Formula; Symmetry; Case; Theory; Remark; Result; experiment
t-zirconium oxide; -; +1.2% strain applied along the [110] axis; DFT (r2SCAN); doubtful; orientationally averaged effective hole mass (harmonic average) 1.462 m₀; -
HfTaTe₄; P2/m; -; r²SCAN+rVV10; -; volume per atom 29 A^3/atom; -
SrTa2O6; P4/mmm; -; a calculation of effective masses (r²SCAN on HSE06's structure, without spin-orbit coupling); -; "effective hole mass m_h* along the direction of smallest mass 1.39 m₀; hole effective mass in the heaviest direction 2.39 m₀; VB1–VB2 splitting at the VBM 0.00 eV; smallest splitting between the lowest and next conduction bands near the conduction band minimum 0.08 eV; minimum splitting between the top two valence bands near the VBM 0.00 eV"; -
h-YMO; P6₃cm; double counting: following, kelvin: 600; PBEsol+DMFT at 600 K, paramagnetic; -; "DMFT bandgap E_g in the PM phase 1.4 eV; maximum single-axis long-lived local moment of the paramagnetic phase from DMFT 3.9 μB; largest instantaneous local magnetic moment along one axis from DMFT 3.99 μB"; YMnO3 (hexagonal, P63cm): optical gap 1.28 eV (single crystal, 298 K, absorption edge)
LiYAs; P4/nmm; -; DFT-PBE; -; "D_calc 4.78 g/cm3; energy above the lowest-energy combination of other phases 9 meV/atom; cohesive energy 3.96 eV/atom; DOS at E_F 0.75 per eV per atom"; -
RbInH₂; C2/m; -; DFT (r2SCAN); -; E_f -0.2 eV/atom; -
ordered Ba₀.₃₇₅Sr₀.₆₂₅; I4/mmm; -; PET-OMAD-S (machine-learned potential); -; volume per atom 55 A^3/atom; -
Ra₃Fe₄CrO₁₂; C2; -; r²SCAN+U; -; E_f -2.2 eV/atom; -
InGaAlN₃; Cc; -; DFT-PBE; -; orientationally averaged effective hole mass (harmonic average) 0.443 m₀; -
cubic perovskite strontium titanium oxide; -; -; GW (G0W0 from PBE); -; computed lowest direct band-gap energy E_dir 3.670 eV; smallest direct gap 3.75 eV (cubic perovskite)
K2Ge2O3; R-3m; -; r²SCAN+rVV10; -; volume per atom 18 A^3/atom; -
VTa₂C₃; P3̄m1; -; PET-OMat-S (machine-learned potential); -; E_f -0.6 eV/atom; -